First-principles data

r2SCAN predicts that PbZr2HfO8 [I-42m] has a unit cell volume of 280.2 Å³ and a number of atoms in the cell of 24.
r2SCAN+D3(BJ) gives WTaS4 [P-3m1] a unit cell volume (Z = 2) of 224.4 Å³.
PBEsol predicts that Ca2RbKAsSb [P4mm] has a unit cell volume of 216.4 Å³ and a number of formula units Z of 1.
r2SCAN+U predicts that cadmium hexafluorozirconate [R-3] has a unit cell volume (hexagonal axes, 24 atoms) of 416.6 Å³.
PBEsol gives NbSc5 [Pmm2] a unit cell volume (6 atoms) of 131.6 Å³ and a volume per atom of 21.94 Å³.
Stillinger-Weber (force field) predicts that zinc telluride [R3m] has a unit cell volume (hexagonal axes) of 851.7 Å³, a number of formula units Z of 15 and a volume per atom of 28.39 Å³.
r2SCAN predicts that Ca2GeO4 [Pnma] has a unit cell volume (Z = 4) of 404.3 Å³.
HSE06 gives Sn2InAg [P4/mmm] a unit cell volume (4 atoms) of 98.75 Å³.
optB86b-vdW predicts that ZnLi2Au [F-43m] has a unit cell volume (16 atoms) of 235.7 Å³ and a volume per atom of 14.73 Å³.
r2SCAN gives TiAlN [I-4m2] a unit cell volume of 141.7 Å³, a number of formula units Z of 4 and a volume per atom of 11.81 Å³.
PBE gives InAg [P4/mmm] a unit cell volume (Z = 1) of 42.23 Å³.
r2SCAN+rVV10 predicts that K2BaThTe4 [P2/m] has a unit cell volume of 320.3 Å³ and a number of atoms in the cell of 8.
r2SCAN gives TaTi3Ge2C2 [P3m1] a unit cell volume (8 atoms) of 107.8 Å³.
r2SCAN+D4 predicts that ScGeH3CO3 [R-3] has a unit cell volume (hexagonal axes, Z = 6) of 702.5 Å³.
PBEsol predicts that Sn4AgNi2 [C2/m] has a unit cell volume of 272.5 Å³ and a number of formula units Z of 2.
r2SCAN gives CsCl-type RuZr a unit cell volume (Z = 1) of 34.64 Å³.
r2SCAN+rVV10 predicts that Pd2Tl6S3 [P31m] has a unit cell volume (Z = 1) of 270.1 Å³ and a volume per atom of 24.55 Å³.
HSE06 predicts that In2Bi2S [R-3m] has a unit cell volume (hexagonal axes) of 412.7 Å³ and a number of atoms in the cell of 15.
r2SCAN gives Pd2Te [P-62m] a unit cell volume of 166.2 Å³, a number of formula units Z of 3 and a volume per atom of 18.47 Å³.
Tersoff (force field) predicts that SiGe [Cm] has a unit cell volume of 340.4 Å³ and a number of formula units Z of 8.
PBEsol predicts that SnSi3 [P3m1] has a unit cell volume of 279.0 Å³, a number of atoms in the cell of 12 and a volume per atom of 23.25 Å³.
RPBE predicts that scandium oxysulphide [I4/mmm] has a unit cell volume of 147.6 Å³ and a number of formula units Z of 2.
r2SCAN+rVV10 predicts that Sr2SiS4 [Pnma] has a unit cell volume of 667.8 Å³, a number of atoms in the cell of 28 and a volume per atom of 23.85 Å³.
r2SCAN gives L21 AlVNi2 a unit cell volume (Z = 4) of 189.6 Å³ and a volume per atom of 11.85 Å³.